Simulation summary

* amorphous Sb59S29Te12: r2SCAN+rVV10 (remark: a learned potential made the glass) harmonic phonon specific heat at 500 K 0.254 kJ/(kg K), harmonic phonon specific heat at 600 K 0.256 kJ/(kg K)
* amorphous hafnium scandium oxynitride (Sc/(Hf+Sc) = 0.35, N/(N+O) = 0.5): r2SCAN+rVV10 (remark: a learned potential made the glass) harmonic phonon specific heat at 500 K 0.356 kJ/(kg K), harmonic phonon specific heat at 600 K 0.368 kJ/(kg K)
* a-Se$_{0.57}$Ge$_{0.17}$Si$_{0.14}$Te$_{0.12}$: r2SCAN+rVV10 (remark: a learned potential made the glass) harmonic phonon specific heat at 100 K 0.208 kJ/(kg K), harmonic phonon specific heat at 150 K 0.252 kJ/(kg K), harmonic phonon specific heat at 200 K 0.277 kJ/(kg K), harmonic phonon specific heat at 250 K 0.291 kJ/(kg K), harmonic phonon specific heat at 300 K 0.301 kJ/(kg K), harmonic phonon specific heat at 400 K 0.311 kJ/(kg K)
* amorphous Hf82Zr18 oxide: r2SCAN+rVV10 (remark: a learned potential made the glass) harmonic phonon specific heat at 500 K 0.343 kJ/(kg K), harmonic phonon specific heat at 600 K 0.355 kJ/(kg K)
* a-In$_{0.95}$Al$_{0.05}$O$_{x}$: r2SCAN+rVV10 (remark: a learned potential made the glass) harmonic phonon specific heat at 500 K 0.422 kJ/(kg K), harmonic phonon specific heat at 600 K 0.434 kJ/(kg K)
* amorphous Ag13P9Te73Se5: r2SCAN+rVV10 (remark: a learned potential made the glass) harmonic phonon specific heat at 100 K 0.179 kJ/(kg K), harmonic phonon specific heat at 150 K 0.197 kJ/(kg K), harmonic phonon specific heat at 200 K 0.206 kJ/(kg K), harmonic phonon specific heat at 250 K 0.210 kJ/(kg K), harmonic phonon specific heat at 300 K 0.213 kJ/(kg K), harmonic phonon specific heat at 400 K 0.215 kJ/(kg K)
* a-S-Se-As (40 at.% Se and 20 at.% As, balance S): r2SCAN+rVV10 (remark: a learned potential made the glass) harmonic phonon specific heat at 100 K 0.263 kJ/(kg K), harmonic phonon specific heat at 150 K 0.321 kJ/(kg K), harmonic phonon specific heat at 200 K 0.355 kJ/(kg K), harmonic phonon specific heat at 250 K 0.375 kJ/(kg K), harmonic phonon specific heat at 300 K 0.387 kJ/(kg K), harmonic phonon specific heat at 400 K 0.400 kJ/(kg K)